Computed values

Crystal; Symmetry; Case; experimental value; Theory; Harmonic heat capacity CV at 298 K (r2SCAN) [J/(mol K)]
CsCuWSe4; I-4; element: Cs; -; r2SCAN+rVV10, harmonic, at constant volume; 165.9
LuAgSe2; P-3m1; -; -; r2SCAN+rVV10, harmonic, at constant volume; 96.8
Ca2ScNbO6; R3; -; -; r2SCAN, harmonic, at constant volume; 196
CdZn(CO3)2; P-1; -; -; r2SCAN, harmonic, at constant volume; 158
perovskite LiNiH3; -; -; -; r2SCAN, harmonic, at constant volume; 69.0
ScNi2Al3; P6/mmm; element: Sc; -; r2SCAN, harmonic, at constant volume; 132.6
Cs2Rb3AgSb2; R-3m; element: Rb; -; r2SCAN+rVV10, harmonic, at constant volume; 197.6
B4 magnesium monosulfide (MgS); -; -; MgS (Fm-3m): heat capacity = 45.6 J/(mol K) (298 K); r2SCAN+rVV10, harmonic, at constant volume; 43.6